Crystal	Space group	Case	Functional	Compression modulus [GPa]	measured
Y2ZnGeO6	R3	-	HISS+SOC	137	-
B2Co5Sc2Sn	P4/mbm	-	DFT-r2SCAN	178	-
AgCu2Sc4Zn	R-3m	-	DFT-r2SCAN	90	-
GaSc2Si	P2_1/m	-	DFT-r2SCAN	95	-
VIrGa	P-62m	-	DFT-r2SCAN	209	-
Ta3NbAs4O4	P1	-	MACE-MPA-0 (machine-learned potential)	121	-
TaCuSi	P63/mmc	on the lattice of HfCuSi	DFT-HSE06	132	-
La2O3	P-3m1	lattice parameters set to Pu2O3 values	DFT-r2SCAN	185	unstrained La2O3 (A-type hexagonal, P-3m1): bulk modulus = 113 GPa
CoRuNi2	Pm	-	PET-OMat-S (machine-learned potential)	195	-
Al2NiO4	Imma	-	r2SCAN+U+rVV10	230	-
Mo11Ti	Cmmm	-	DFT-r2SCAN	258	-
Ba4O9Pt3	P1	-	DFT-r2SCAN	101	-